DFT results

HfTaAuN [P-3m1]; r2SCAN; net magnetic moment per f.u. 0.00 Bohr magnetons